{"compound": "BiAl3O6", "space_group": "P21/c", "method": "r²SCAN+rVV10", "unit cell volume [Å³]": 824.0, "number of atoms in the cell": 80}
{"compound": "Li2O6TiW", "space_group": "Pmm2, no. 25", "method": "CHGNet 0.3.0 (machine-learned potential)", "unit cell volume [Å³]": 121.1, "number of atoms in the cell": 10}